Calculated properties

At the RPBE level, the (001) surface of KSn3As3 (Pnma) (remark: relaxed again to a c axis 9% longer than its try's) shows an adsorption energy of O by RPBE of 0.21 eV, an adsorption energy of CO by RPBE of -0.12 eV and an adsorption energy of O less that of CO by RPBE of 0.33 eV.